Within r2SCAN+rVV10, Ir₂La₄Br [R-3m] is found to have a ρλ along the worst axis of 66.8 ×10⁻¹⁶ Ω m². Rh₂NbZr₆ [C2/m] was studied in DFT (r2SCAN), where its ρλ along the worst axis equals 20.7 ×10⁻¹⁶ Ω m². Within DFT (r2SCAN), SnGa₃Ag [P2₁/m] is found to have a ρλ along the worst axis of 14.5 ×10⁻¹⁶ Ω m². Within DFT (r2SCAN), Ti2Cd [I4/mmm] is found to have a ρλ along the worst axis of 30.3 ×10⁻¹⁶ Ω m². InRhCa₄ [C2/c] was studied in DFT (r2SCAN), where its ρλ along the worst axis equals 45.9 ×10⁻¹⁶ Ω m². VMnCoIr [Pmmm] was studied in DFT (r2SCAN), where its ρλ along the worst axis equals 18.0 ×10⁻¹⁶ Ω m² and its spin polarization of the current equals 62 %. Within DFT (r2SCAN), In₂Pd₄YCa [P-6m2] is found to have a ρλ along the worst axis of 21.5 ×10⁻¹⁶ Ω m². BaPd2As2 [P4/mmm] was studied in DFT (r2SCAN), where its ρλ along the worst axis equals 39.4 ×10⁻¹⁶ Ω m². Y4Pt3Ag [R-3m] was studied in DFT (r2SCAN), where its ρλ along the worst axis equals 13.3 ×10⁻¹⁶ Ω m². Within DFT (r2SCAN), AlZn₃Au₁₂ [P4/mmm] is found to have a ρλ along the worst axis of 10.5 ×10⁻¹⁶ Ω m². Within DFT (r2SCAN), GaNi₁₄Mo [P4/mmm] is found to have a ρλ along the worst axis of 19.0 ×10⁻¹⁶ Ω m² and a spin polarization of the current of 30 %. Within DFT (r2SCAN), HfPd₂Ge [Cmcm] is found to have a ρλ along the worst axis of 18.5 ×10⁻¹⁶ Ω m². Within DFT (r2SCAN), PtAcH₂ [R-3m] is found to have a ρλ along the worst axis of 18.3 ×10⁻¹⁶ Ω m². Within DFT (r2SCAN), Al₄Ag₂Mg₃ [C2/m] is found to have a ρλ along the worst axis of 20.5 ×10⁻¹⁶ Ω m². Within DFT (r2SCAN), PtNi₁₄Cr [P4/mmm] is found to have a ρλ along the worst axis of 8.73 ×10⁻¹⁶ Ω m² and a spin polarization of the current of 25 %. Within DFT (r2SCAN), Sn₂Al₂Y₃ [Immm] is found to have a ρλ along the worst axis of 28.5 ×10⁻¹⁶ Ω m². Within DFT (r2SCAN), TaMoPt2 [I4/mmm] is found to have a ρλ along the worst axis of 11.1 ×10⁻¹⁶ Ω m² and a spin polarization of the current of -14 %. Within DFT (r2SCAN), Rh₅Fe₄ [I4/mmm] is found to have a ρλ along the worst axis of 12.7 ×10⁻¹⁶ Ω m² and a spin polarization of the current of 23 %. InLa₄ [I4/m] was studied in DFT (r2SCAN), where its ρλ along the worst axis equals 21.6 ×10⁻¹⁶ Ω m². Bi₂Rh₂Ba [Fddd] was studied in r2SCAN+rVV10, where its ρλ along the worst axis equals 43.3 ×10⁻¹⁶ Ω m². NiBiTeO₆ [P-31c] was studied in r2SCAN+U, where its ρλ along the worst axis equals 99.7 ×10⁻¹⁶ Ω m² and its spin polarization of the current equals 100 %. Within DFT (r2SCAN), Al₃Pt₂RhZr₃ [P-62m] is found to have a ρλ along the worst axis of 52.2 ×10⁻¹⁶ Ω m². Zr₅S₄ [I4/m] was studied in DFT (r2SCAN), where its ρλ along the worst axis equals 25.0 ×10⁻¹⁶ Ω m². PdTa₂Hf₂ [I4/mmm] was studied in DFT (r2SCAN), where its ρλ along the worst axis equals 16.6 ×10⁻¹⁶ Ω m².